DFT results

DFT (r2SCAN) run on stannite-type CuInS4Zn2 finished: Frohlich mass (hole) = 0.91 m_e, Frohlich mass (electron) = 0.17 m_e
DFT (r2SCAN) run on rhombohedral barium metatitanate (#160) finished: Frohlich mass (hole) = 2.2 m_e, Frohlich mass (electron) = 1.6 m_e
DFT (r2SCAN) run on InSe3 (P1) finished: Frohlich mass (hole) = 1.4 m_e, Frohlich mass (electron) = 0.32 m_e
DFT (r2SCAN) run on Ruddlesden-Popper dibarium stannate finished: Frohlich mass (hole) = 2.0 m_e, Frohlich mass (electron) = 0.40 m_e
DFT (r2SCAN) run on AlAs8In7 (#216) finished: Frohlich mass (hole) = 0.46 m_e, Frohlich mass (electron) = 0.031 m_e
DFT (r2SCAN) run on In6O12W (#148) finished: Frohlich mass (hole) = 11 m_e, Frohlich mass (electron) = 0.27 m_e